Compound	Symmetry	Case	Method	Remark	Result	measured
Rh2FeSi	I4/mmm	-	r2SCAN	-	resistivity times mean free path along worst axis 20.0 ×10⁻¹⁶ Ω m²; spin polarisation of current 62 %	-
Zr₄BN₂	Cmcm, #63	(001) surface plane	r2SCAN	-	surface energy 2.07 J/m2	-
CdInSbTe	R3m, #160	-	derived from AMSET without the carriers' screening of phonons (r2SCAN's bands fitted to HSE06's, with spin-orbit coupling), and from the phonons' Boltzmann equation (r2SCAN+rVV10)	-	peak figure of merit with holes at 600 K for the lattice scaled from 300 K 0.319	-
Mg2Pb3GeSn2Se8	C2/m	-	r2SCAN	-	calculated band gap 0.33 eV	-
potassium hexahydro-closo-hexaborate	Fm3̄m, #225	-	r2SCAN	-	distance to the next valence band 0.00 eV	-
r-BS	R-3m	As on S's site, in the growth that favours it most	r2SCAN+rVV10 with HSE06 band edges	further charges may be stable	formation energy with Fermi level at valence band top (charge -1) 2.07 eV	-
NiRuF₆	R3̄, #148	Ru-99 Moessbauer spectrometry	r2SCAN	-	isomer shift against Ru metal (Ru) -0.37 mm/s; quadrupole coupling (Ru) 1.86 mm/s; field gradient Vzz (Ru) 24.0 ×10²¹ V/m²; field gradient's asymmetry (Ru) 0.05	-
YCu₆O₈Cl	Fm3̄m, #225	-	r2SCAN	-	shear modulus 54.8 GPa; Young's modulus 147 GPa; Poisson ratio 0.34; density 5.45 g/cm³; hydrostatic bulk modulus 157 GPa; universal anisotropy index 0.07	-
6H-zinc sulfide	P6₃mc, #186	-	r2SCAN	-	highest phonon frequency 343 cm-1; highest longitudinal phonon frequency at gamma 343 cm-1; mean phonon frequency 214 cm-1; Debye temperature of the mean phonon frequency 411 K; widest phonon gap 66 cm-1; zero point energy 39.8 meV/atom	ZnS (phase not stated): zone-centre LO phonon 349 cm⁻¹ (298 K, Raman scattering), Debye temperature 315 K
NbNi₆Zn	P4/mmm, #123	-	r2SCAN	-	unscreened plasma energy of free electrons 2.71 eV; least unscreened plasma energy over polarisations 2.25 eV; lowest plasmon 13.26 eV; plasmonic quality −ε1/ε2 at 633 nm 0.34; sunlight absorbed by an opaque piece 35 %; daylight through a 10 nm film 14 %	-
CdPtF₆	R3̄, #148	-	r2SCAN	-	shear modulus 16.2 GPa; Young's modulus 41.7 GPa; Poisson ratio 0.29; density 6.34 g/cm³; hydrostatic bulk modulus 31.0 GPa; universal anisotropy index 4.3	density 6.28 g/cm³ (LiSbF6 type, powder)
LuWN₃	R3c, #161	-	an optimally tuned hybrid (PBE-based, with a spin-orbit correction)	-	calculated excess of the least direct gap over the band gap, by the optimally tuned hybrid 0.12 eV	-
Ca2Cu2Zn3	C2/m	-	r2SCAN	-	plasma frequency 5.49 eV; rms Fermi velocity 6.95 ×10⁵ m/s; resistivity times mean free path 12.4 ×10⁻¹⁶ Ω m²; lowest plasma frequency 4.05 eV; highest plasma frequency 6.28 eV; resistivity times mean free path along best axis 9.83 ×10⁻¹⁶ Ω m²	-
Mn₂Sb₃O₅I₃	P1̄, #2	-	r2SCAN+U+rVV10	-	elastic constant (C44) 9.5 GPa; elastic constant (C55) 10.2 GPa; elastic constant (C66) 6.3 GPa; elastic constant (C14) -1.8 GPa; elastic constant (C15) -9.4 GPa; elastic constant (C16) -1.7 GPa	-
KLu(C₂O₄)₂·4H₂O	I4₁/a, #88	-	r2SCAN+rVV10	-	distance to the next valence band 0.00 eV	-
Ba₄BiSbAt₂	P2/m, #10	-	r2SCAN+rVV10	-	quadrupole coupling size (Sb) 63.3 MHz; highest NQR line (Sb) 19.0 MHz	-